Task: estimate the r²SCAN result for trigonal Sr3TiGe2O9 (No. 164).
Answer: one-dimensional rms displacement of Sr atoms at 0 K 0.038 Å, one-dimensional rms displacement of Ti atoms at 0 K 0.036 Å, one-dimensional rms displacement of Ge atoms at 0 K 0.032 Å and one-dimensional rms displacement of O atoms at 0 K 0.056 Å

Task: estimate the r²SCAN result for monoclinic LiRuF5 (No. 15).
Answer: Ru 4d PDOS per atom integrated over occupied states 5.6, VBM-referenced center of mass of the occupied Ru 4d partial DOS -3.81 eV, F 2p PDOS per atom integrated over occupied states 5.6 and VBM-referenced center of mass of the occupied F 2p partial DOS -4.61 eV

Q: What does r²SCAN give for triclinic Y2Cr3O12 (No. 2)?
A: The mean Bader charge on yttrium atoms is 2.35 e, the mean Bader charge on chromium atoms is 2.22 e and the mean Bader charge on oxygen atoms is -0.95 e.

Task: estimate the r²SCAN result for beta-Li2SO4 (at 300 K).
Answer: percentage ratio of third-order to harmonic forces under classical thermal sampling 14

Q: What does r²SCAN give for monoclinic Ba3Ag2Si2 (No. 12)?
A: The formation energy per atom is -0.36 eV/atom.

Q: What does r2SCAN+U give for SrYCoO4 (I4mm)?
A: The formation energy per atom is -2.72 eV/atom.

Q: What does PET-MAD-S 1.6 (machine-learned potential) give for tetragonal TaHfW4Mo2 (No. 115) (remark: without LO-TO splitting)?
A: The maximum zone-center phonon frequency (no LO-TO splitting) is 222 1/cm.

Q: What does r2SCAN+rVV10 with HSE06 band edges give for a substitutional carbon impurity at the oxygen site (CO) in monoclinic SnPO3F (No. 14) (site 4e at 0.31 0.19 0.54, in the growth that favours it most)?
A: The formation energy E_f of the defect with charge +2 for a Fermi level at the top of the valence band is 2.29 eV, the formation energy E_f of the defect with charge +1 for a Fermi level at the top of the valence band is 2.68 eV, the formation energy E_f of the defect with charge -1 for a Fermi level at the top of the valence band is 5.82 eV and the formation energy E_f of the defect with charge -2 for a Fermi level at the top of the valence band is 8.46 eV.

Q: What does r2SCAN+rVV10 give for Pnnm NiSb2(110) on P212121 As2O5(101)?
A: The minimum interfacial distance is 1.94 Å and the interface dipole potential step ΔV is -1.33 eV.

Q: What does r²SCAN give for tetragonal MoTi4N5 (No. 139)?
A: The N(E) within ~0.2 eV of E_F is 0.425 states/eV per atom, the modulus of rigidity (Hill average) is 166.1 GPa, the E_VRH is 422.3 GPa, the C11 is 550.7 GPa, the C12 is 246.6 GPa and the C13 is 133.8 GPa.

Task: estimate the HSE result for a neutral indium-on-arsenic antisite defect (InAs) (site 3 of 6) in monoclinic In8PAs6Sb (No. 8) (32-atom cell, from the pure elements) (remark: doubtful: it includes the strain energy of another functional's geometry).
Answer: formation energy 2.37 eV

Q: What does r2SCAN+rVV10 give for the (10-11) facet of rhombohedral Ba2N (No. 166) (outermost layer Ba, subsurface N)?
A: The direction-averaged surface stress (tensile positive) is 0.4 N/m.

Q: What does r2SCAN+rVV10 give for trigonal In2Ga4O9 (No. 165)?
A: The maximum acousto-optical figure of merit n⁶p²/(ρv³) for longitudinal sound waves is 2.40 10⁻¹⁵ s³/kg, the max. Brillouin FOM (n⁷p²/ρv) is 94.0 10⁻⁹ m² s/kg, the pressure coefficient of the mean refractive index is -3.49 10⁻³ per GPa and the highest photoelastic stress coefficient is 3.46 per TPa.

Task: estimate the HSE result for C24H16Cl2Cu2N2O2 (P-1).
Answer: calculated smallest direct band-gap energy E_g,dir 2.23 eV and calculated band gap with SOC 1.95 eV

Q: What does r2SCAN+D3(BJ) give for monoclinic HfZrS2Se2 (No. 8) (+1% uniaxial strain along [010])?
A: The calculated smallest direct gap is 0.987 eV.

Task: estimate the HSE result for triclinic C15H8FNO2 (No. 2).
Answer: calculated band gap 3.20 eV

Task: estimate the r²SCAN result for a neutral strontium-site vacancy (VSr) in hexagonal SrRh6Sn3Sb (No. 187) (Sr-rich).
Answer: unrelaxed formation energy E_f 3.53 eV and change in net magnetic moment 0.0 Bohr magnetons

Q: What does r2SCAN+U give for monoclinic SrLa2MoO6 (No. 14)?
A: The density is 6.19 g/cm^3 and the E_hull (compound itself excluded from the hull) is 63 meV per atom.

Q: What does r2SCAN+rVV10 give for a Ge (100)/Pb2ZrTiO6 (110) [perovskite (100)] junction?
A: The ideal work of separation is 0.90 J m-2, the minimum interfacial distance is 1.92 Å and the interface dipole potential step ΔV is 1.70 eV.

Task: estimate the r2SCAN+rVV10 result for orthorhombic La2RuCN2 (No. 71).
Answer: G 81 GPa and E-modulus 208 GPa

Task: estimate the r2SCAN+rVV10 with HSE06 band edges result for a magnesium-site vacancy (VMg) in orthorhombic BaMgTe2 (No. 62) (in the growth that favours it most).
Answer: formation energy E_f of the defect with charge +2 for a Fermi level at the top of the valence band 1.03 eV, formation energy E_f of the defect with charge +1 for a Fermi level at the top of the valence band 1.07 eV, formation energy E_f of the defect with charge 0 for a Fermi level at the top of the valence band 0.91 eV, formation energy E_f of the defect with charge -1 for a Fermi level at the top of the valence band 1.27 eV and formation energy E_f of the defect with charge -2 for a Fermi level at the top of the valence band 1.92 eV

Task: estimate the r²SCAN result for monoclinic SrIn2F6 (No. 15).
Answer: VB1–VB2 splitting 0.44 eV

Task: estimate the HSE06+D3 result for a 2D sheet of monoclinic BiInSb2Se6 (No. 8) (2 layers).
Answer: cleavage energy E_cl 0.24 J m-2

Q: What does r²SCAN give for orthorhombic TaNb2In (No. 65)?
A: The mean atomic volume is 18.9 A^3/atom.